Calculated properties

With PBE+U, we obtain for tetragonal Fe2 Ge1 O5 (I41/amd, No. 141) an energy of the lowest non-altermagnetic order relative to the lowest altermagnetic order of 1.3 meV per magnetic atom, a mean altermagnetic spin-splitting energy ⟨ΔE⟩ of 0.090 eV and a largest altermagnetic band splitting of 0.46 eV.